Computed values

With optPBE-vdW, we obtain for C16H6F4N2O2 (No. 14) (at p = 6 GPa) (remark: doubtful) a mean electron mass of 3.97 electron masses.
Calculations on an As dopant on a Ge site in ordered GeTe0.5Se0.5 (No. 6) (Wyckoff position 1b at (0.46, 0.5, 0.47)) with HSE06 yield a transition level above valence band (+1/0) of 0.20 eV and a transition level below conduction band (+1/0) of 0.00 eV.